| formula | space group | functional | coefficient of the T-linear term in the electronic heat capacity [mJ/(mol K²)] |
|---|---|---|---|
| Ru2LaSiAs | I4mm | PBEsol+DMFT | 4.815 |
| Pt2Ni | I4/mmm | PBEsol+DMFT | 18.357 |
| NiTiCaAs2 | I-4m2 | PBEsol+DMFT | 2.115 |
| Pd3Ir3Ge2Si | P-6 | PBEsol+DMFT | 12.024 |